Calculated properties

Calculations on the interface between ScPd$_{3}$ and Si(001) with r2SCAN yield a specific interfacial energy of 0.11 J/m².
With r2SCAN, we obtain for ScAs on diamond(110) a specific interfacial energy of 3.94 J/m².